| Formula | Symmetry | Case | Theory | Result |
|---|---|---|---|---|
| cubic CaNi₇O₁₂ | Im3̄, #204 | - | r2SCAN+U | average volume per atom 9 Å3/atom |
| Hg2Cd2ZnTe5 | I-4m2 | neutral Hg vacancy, Hg-rich | r2SCAN+rVV10 | formation energy 1.2 eV |
| hexagonal FeB₂ | P6/mmm, #191 | - | DFT (r2SCAN) | theoretical density 5.28 g cm⁻³; E_hull (compound itself excluded from the hull) 161 meV/atom; cohesive energy of the solid 5.70 eV per atom; density of states at the Fermi energy 0.35 per eV per atom |
| Zr₃GeO₈(103) with a BaMg₂Bi₂(101̄1) overlayer | - | - | r2SCAN+rVV10 with HSE06 band edges | band offset VBM(BaMg₂Bi₂) − VBM(Zr₃GeO₈) 3.99 eV; band offset CBM(BaMg₂Bi₂) − CBM(Zr₃GeO₈) -1.15 eV |